Computed values

## orthorhombic NbV4B6 (No. 65)
r²SCAN results
total magnetic moment: 0.00 μB per formula unit

## orthorhombic SnWO4 (No. 63)
r²SCAN+U results
total magnetic moment: 0.00 μB per formula unit